{"compound": "YHf2N3", "space_group": "P-3m1", "method": "r²SCAN", "electrons per atom (filled shells, Y 4d)": 1.7, "band centre from the Fermi level (filled shells, Y 4d) [eV]": -4.00, "electrons per atom (filled shells, Hf 5d)": 2.3, "band centre from the Fermi level (filled shells, Hf 5d) [eV]": -4.71, "electrons per atom (filled shells, N 2p)": 4.1, "band centre from the Fermi level (filled shells, N 2p) [eV]": -5.18}
{"compound": "Ce2AtBr5", "space_group": "Pm", "method": "r2SCAN+U", "electrons per atom (filled shells, Ce 5d)": 1.6, "electrons per atom (filled shells, Ce 4f)": 1.2, "band centre from the valence band top (filled shells, Ce 4f) [eV]": -0.35, "electrons per atom (filled shells, At 6p)": 5.2, "band centre from the valence band top (filled shells, At 6p) [eV]": -0.95, "electrons per atom (filled shells, Br 4p)": 5.3}
{"compound": "Ni2Fe3Nb(PO4)6", "space_group": "R3", "method": "r2SCAN+U", "electrons per atom (filled shells, P 3p)": 1.0, "band centre from the valence band top (filled shells, P 3p) [eV]": -5.20, "electrons per atom (filled shells, O 2p)": 5.1, "band centre from the valence band top (filled shells, O 2p) [eV]": -3.01}
{"compound": "CrPd3Pt4", "space_group": "I4/mmm", "method": "r²SCAN", "electrons per atom (filled shells, Cr 3d)": 4.8, "band centre from the Fermi level (filled shells, Cr 3d) [eV]": -2.10, "electrons per atom (filled shells, Pd 4d)": 9.2, "band centre from the Fermi level (filled shells, Pd 4d) [eV]": -2.88, "electrons per atom (filled shells, Pt 5d)": 8.9, "band centre from the Fermi level (filled shells, Pt 5d) [eV]": -3.32}